| crystal | space group | system | measured | functional | remark | result |
|---|---|---|---|---|---|---|
| Sr3ScTi2O9 | P-3m1 | - | - | r2SCAN | metallic, and in good metals electrons carry most of the heat | bulk over shear modulus 1.67; longitudinal sound speed 7.80 km/s; transverse sound speed 4.50 km/s; mean sound speed 5.00 km/s; Debye temperature 641 K; minimum lattice thermal conductivity 1.7 W/(m K) |
| 2H-SiC | P63mc | N on C's site | SiC (4H, P63mc): defect level below the conduction band 124 meV, or 0.124 eV (for N, donor, cubic site, photoluminescence), defect level below the conduction band 50 meV (for N, donor) | HSE06 | further charges may be stable | transition level above valence band (+1/0) 3.11 eV; transition level below conduction band (+1/0) 0.05 eV |
| Sc3ZnN (scandium zinc nitride) | Pm-3m | (110) slab | - | r2SCAN | - | work function 2.64 eV |
| Sn3(P2O7)2 | P21/c | - | - | r2SCAN | - | mean phonon frequency (Sn) 147 cm-1; mean phonon frequency (P) 634 cm-1; mean phonon frequency (O) 513 cm-1 |